First-principles data

When tetragonal Bi<sub>2</sub>Cu<sub>2</sub>O<sub>2</sub>SSe in P4mm is calculated with DFT (r2SCAN), the mean longitudinal polar phonon is 30 meV.
When monoclinic BaP<sub>3</sub> in C2/m is calculated with r2SCAN+rVV10 and r2SCAN, the mean longitudinal polar phonon is 21 meV.
When monoclinic GePtSe<sub>3</sub> in C2/m is calculated with r2SCAN+rVV10 and r2SCAN, the mean longitudinal polar phonon is 27 meV.
When hexagonal S<sub>2</sub>Zr in P6<sub>3</sub>mc is calculated with r2SCAN+rVV10 and r2SCAN, the mean longitudinal polar phonon is 39 meV.
We ran DFT (r2SCAN) on monoclinic LiO<sub>8</sub>Ta<sub>3</sub> in C2/c and found that its mean longitudinal polar phonon is 83 meV.
When CuAu-ordered AlGaN<sub>2</sub> is calculated with DFT (r2SCAN), the mean longitudinal polar phonon is 100 meV.